Simulation summary

* Hg4CdS5 (space group #82): r²SCAN unit cell volume 518.0 Å³, number of formula units Z 2
* AlB4P5 (space group #160): GFN1-xTB (tight binding) cell volume V (hexagonal axes) 411.8 Å³, number of atoms in the cell 30
* HfZrAg (space group P4/nmm): N12 cell volume V 122.8 Å³, number of atoms in the cell 6
* PtUAs (space group #12): r²SCAN unit cell volume (Z = 4) 252.0 Å³
* Sn2HfFeCr (space group #14): PBE volume of the unit cell (20 atoms) 360.8 Å³
* TaTiVN3 (space group P3): r²SCAN unit cell volume (Z = 2) 123.7 Å³
* Zn2Ta2N (space group #164): r²SCAN unit cell volume (Z = 1) 69.40 Å³
* CdZr3 (space group #139): PBEsol unit cell volume (8 atoms) 170.2 Å³
* AgYO2 (space group #166): r²SCAN cell volume (hexagonal axes) 197.9 Å³, number of formula units Z 3
* SnAgCa4N2 (space group #38): PBEsol cell volume V 330.6 Å³, number of atoms in the cell 16
* Ga2V3 (space group #127): PET-OMat-S (machine-learned potential) conventional cell volume (Z = 2) 143.6 Å³, volume per atom 14.36 Å³
* SnO2 (space group #87): PBEsol cell volume V (Z = 8) 329.6 Å³